Task: estimate the hybrid DFT (HSE06) result for Zr4Si4SeS3 [I4mm] (remark: doubtful: it includes the strain energy of another functional's geometry).
Answer: enthalpy of mixing ΔH_mix from the P4/nmm end members ZrSiS and ZrSiSe 10.27 meV per atom